{"compound": "Y₁.₂₅Zr₃.₇₅Ge₃", "space_group": "P6₃/mcm", "system": "randomly mixed alloy", "method": "DFT (r2SCAN)", "mixing energy per atom (ΔE_mix) [meV/atom]": 53.3, "regular-solution interaction parameter [eV per shared site]": 0.455, "net magnetic spin moment μ_spin [Bohr magnetons per atom]": 0.00, "theoretical density [g/cm³]": 6.64, "relative volume of mixing ΔV_mix/V_Vegard [%]": -0.6}
{"compound": "Li2Ca3O4", "space_group": "R-3m", "system": "(0001) surface", "method": "DFT (r2SCAN)", "E_surf [J m-2]": 0.7}
{"compound": "Hf₂Ni₂AlSb", "space_group": "I-42d", "method": "r²SCAN + spin-orbit coupling", "remark": "The undoped crystal's own electrons and holes change the coefficient by 10 μV/K or more up to 10¹⁹ per cm³ at 600 K and up to 10²⁰ at 900 K, and the second set's often at heavier doping and lower temperature too. Those values, of which some even have their sign reversed, hang on the gap, and on giving electrons and holes the same relaxation time. HSE06 gives these bands a gap of 0.59 eV", "undoped Seebeck coefficient at room temperature in the density-of-states scattering model [μV K⁻¹]": -886, "undoped Seebeck coefficient at 600 K in the density-of-states scattering model [μV K⁻¹]": -502, "undoped Seebeck coefficient at 900 K in the density-of-states scattering model [μV K⁻¹]": -370}
{"compound": "spinel Tm₂CdS₄", "method": "PBE0", "cell volume per atom [Å^3/atom]": 25}
{"compound": "Fe₂Pt₃Bi", "space_group": "I4/mmm", "method": "DFT (r2SCAN)", "theoretical density [g/cm³]": 14.14, "signed distance to the hull of all other phases (positive above) [meV/atom]": 33, "cohesive energy (E_coh) [eV/atom]": 5.05, "electronic DOS g(EF) [per eV per atom]": 0.61}
{"compound": "KAg2PS4", "space_group": "I-42m", "system": "holes", "method": "r²SCAN + spin-orbit coupling", "thermopower S with 1e+18 carriers/cm³ at 600 K [μV K⁻¹]": 545, "thermopower S with 1e+19 carriers/cm³ at 600 K [μV K⁻¹]": 350, "thermopower S with 1e+20 carriers/cm³ at 600 K [μV K⁻¹]": 187, "thermopower S with 1e+21 carriers/cm³ at 600 K [μV K⁻¹]": 97}
{"compound": "Mg3FePt4", "space_group": "P4/mmm", "method": "DFT (r2SCAN)", "maximum ρλ over the transport axes [×10⁻¹⁶ Ω m²]": 22.9}
{"compound": "BaIrIn₄", "space_group": "Pmma", "method": "r²SCAN + spin-orbit coupling", "remark": "The undoped crystal's own electrons and holes change the coefficient by 10 μV/K or more up to 10²⁰ per cm³ at 300 K, up to 10²¹ at 600 K and up to 10²¹ at 900 K, and the second set's often at heavier doping and lower temperature too. Those values hang on the overlap, and on giving electrons and holes the same relaxation time. HSE06 gives these bands no gap", "undoped Seebeck coefficient at room temperature in the density-of-states scattering model [μV K⁻¹]": -8, "undoped Seebeck coefficient at 600 K in the density-of-states scattering model [μV K⁻¹]": -15, "undoped Seebeck coefficient at 900 K in the density-of-states scattering model [μV K⁻¹]": -19}
{"compound": "a-Si₃₅B₆.₇O₁₅.₂N₄₃.₂", "method": "r²SCAN+rVV10", "remark": "a learned potential made the glass", "longitudinal sound velocity vl [km/s]": 9.07, "shear wave velocity [km/s]": 5.20}
{"compound": "Ce₂WN₄", "space_group": "I4/mmm", "method": "DFT (r2SCAN)", "shear modulus of elasticity [GPa]": 109, "Young's modulus of elasticity [GPa]": 278, "negative ratio of transverse to axial strain": 0.27, "theoretical density [g/cm³]": 9.01, "inverse volume compressibility [GPa]": 203, "universal anisotropic index": 0.27}
{"compound": "Y₆NiRu₅", "space_group": "Immm", "method": "DFT (r2SCAN)", "minimum Y–Ru interatomic distance [Å]": 2.91, "minimum Y–Ni interatomic distance [Å]": 2.94}
{"compound": "ScCu₄ZnGa₂", "space_group": "R-3m", "method": "DFT (r2SCAN)", "Drude plasma energy ħΩ_p [eV]": 6.27, "vF,rms [×10⁵ m/s]": 7.05, "electrical resistivity times electron MFP [×10⁻¹⁶ Ω m²]": 9.19, "lowest plasma frequency ωp [eV]": 6.19, "largest principal plasma frequency [eV]": 6.44, "ρλ along the most favorable axis [×10⁻¹⁶ Ω m²]": 8.72}